DFT results

| compound | space group | system | theory | remark | result | experiment |
|---|---|---|---|---|---|---|
| BiLaO6Pt | P312 | - | GW (G₀W₀@HSE06) | - | theoretical band gap 3.17 eV | - |
| Ni3InN | Pm-3m | (310) surface, no spin | DFT (r2SCAN) | - | surface energy σ 1.41 J/m² | - |
| Ba2PtRh3Sn4 | P-4m2 | - | DFT (r2SCAN) | - | interband imaginary permittivity ε″ at 0.5 eV 70; interband imaginary permittivity ε″ at 0.75 eV 54; interband imaginary permittivity ε″ at 1 eV 31; interband imaginary permittivity ε″ at 1.25 eV 21; interband imaginary permittivity ε″ at 1.5 eV 14; interband imaginary permittivity ε″ at 2 eV 11 | - |
| CuS7SnY3 | P63 | - | DFT (r2SCAN) | - | ΔE_f -1.66 eV/atom | - |
| ordered Ga0.75Al0.25Sb | P-43m | C_Sb, in the growth limit that most favours this defect | r2SCAN+rVV10 with HSE06 band edges | - | formation energy with the Fermi level at midgap 2.03 eV | - |
| AgSr4 | Pm-3m | - | MS2 | doubtful | density of states within about 0.2 eV of the Fermi energy 1.098 states/eV per atom | - |
| Ga6ZnZr | Cmmm | - | DFT (r2SCAN) | - | bulk modulus 79.4 GPa | - |
| Mo2N3Ti2 | Cmmm | - | DFT-PBEsol | - | ΔE_f -1.17 eV/atom | - |
| reidite (ZrSiO4) | I41/a | at 12 GPa | DFT (r2SCAN) | - | E_onset (α = 10 μm⁻¹) 5.127 eV; R at 589 nm 12.06 %; real part of the complex refractive index at 589 nm 2.064; extinction coefficient k at 589 nm 0.000; real part of the complex refractive index at 193 nm 2.670; extinction coefficient k at 193 nm 0.298 | ZrSiO4 (phase not stated) at ambient pressure: refractive index 1.97 (at 589 nm) |
| Am(CN2)Cl | P21/m | - | DFT (r2SCAN) | - | formation energy relative to the convex hull 0.0 meV per atom; cohesive energy of the solid 5.29 eV/atom; crystallographic density D_x 7.02 g/cm³; formation energy per atom including spin-orbit coupling -1.164 eV/atom | - |
| W2CSi | Pmc21 | on the lattice of Ti2CSi | hybrid DFT (HSE06) | - | theoretical band gap 0.00 eV | - |
| As2AuPdSr2 | P-6m2 | - | DFT (r2SCAN) | - | phonon energy ħω below which 50% of the resistivity ρ(77 K) arises 9.7 meV | - |
| Cmcm YSi(010) on Cmcm La3TaO7(001) | - | - | r2SCAN+rVV10 with HSE06 band edges | this method failed a lab check: a barrier's change between two metals on one substrate | n-type barrier height 0.938 eV; p-type barrier height 3.99 eV | - |
| AlBa2Ga2 | C2/m | - | DFT (r2SCAN) | - | theoretical band gap 0.00 eV | - |
| Co7Si | Fm-3m | - | PBEsol+DMFT at 600 K with a fixed double counting | - | DMFT magnetic-ion character of the band-edge states (lesser of the two edge values, 0 if there is no gap or a broad band defines it) 0.00 % | - |
| Bi3Pt4SbSc4 | P-43m | - | PET-OMAD-S (machine-learned potential) | - | average volume per atom 21.9 Å^3/atom | - |